Calculated properties

GeMgO4Zn (Imma)
functional: DFT (PBEsol)
unit cell volume: 286.3 Å³
number of atoms in the cell: 28

TiMoS2 (P-3m1)
functional: DFT (PBE)
unit cell volume (Z = 1): 58.48 Å³

MgMn2Te4 (Fd-3m)
functional: r²SCAN+rVV10
volume of the conventional unit cell: 1602 Å³
number of atoms in the cell: 56

pyrochlore Er2O7Pt2
functional: DFT (r2SCAN)
cell volume (Z = 8): 1037 Å³